RaSrO2 (R-3m)
functional: PET-MAD-S 1.6+D3(BJ) (machine-learned potential)
unit cell volume (hexagonal axes, Z = 3): 240.9 Å³

purple plague (AuAl₂) (Fm3̄m)
functional: CHGNet 0.3.0 (machine-learned potential)
unit-cell volume: 222.3 Å³
number of atoms in the cell: 12
volume per atom: 18.53 Å³

GaAlP₂ (P4̄m2)
functional: DFT (PBE)
cell volume V: 83.46 Å³
number of formula units Z: 1

Ba2Bi2O2Se3 (C2/m)
functional: DFT (PBEsol)
unit cell volume (18 atoms): 470.3 Å³

MoIrPt8 (P4/m)
functional: DFT (r2SCAN)
unit cell volume: 151.2 Å³
number of formula units Z: 1

AgCoS2 (R3m)
functional: r2SCAN+rVV10
cell volume V (hexagonal axes, 12 atoms): 193.8 Å³
volume per atom: 16.15 Å³

Y4LuP5 (I4/m)
functional: OFR2
cell volume (20 atoms): 439.5 Å³
volume per atom: 21.97 Å³

CaNiRuAs2 (I-4m2)
functional: DFT (r2SCAN)
conventional cell volume: 178.8 Å³
number of atoms in the cell: 10
volume per atom: 17.88 Å³

V₂CGe (R3̄m)
functional: SG4
cell volume V (hexagonal axes): 141.3 Å³
number of formula units Z: 3
volume per atom: 11.78 Å³

chalcopyrite CuGaS2 (I-42d)
functional: PET-OMAD-S (machine-learned potential)
cell volume: 292.3 Å³
number of formula units Z: 4
volume per atom: 18.27 Å³

Li2AgSb (F-43m)
functional: PET-MAD-S 1.6 (machine-learned potential)
unit cell volume: 289.5 Å³
number of atoms in the cell: 16
volume per atom: 18.10 Å³

TiTaCo₂Al₄ (P4mm)
functional: DFT (PBEsol)
cell volume (8 atoms): 114.2 Å³
volume per atom: 14.28 Å³

RhZnAl₄ (I4₁/amd)
functional: DFT (PBEsol)
volume of the conventional unit cell: 404.7 Å³
number of atoms in the cell: 24

Hf2ZrSiO8 (Cmm2)
functional: DFT (PBE)
volume of the conventional unit cell: 277.0 Å³
number of atoms in the cell: 24
volume per atom: 11.54 Å³

HfNb₃Zn₄ (I4/mmm)
functional: MACE-MPA-0 (machine-learned potential)
cell volume (Z = 2): 263.7 Å³
volume per atom: 16.48 Å³

AlInGa₂Sb₄ (P222)
functional: DFT (PBEsol)
unit cell volume (8 atoms): 191.6 Å³
volume per atom: 23.95 Å³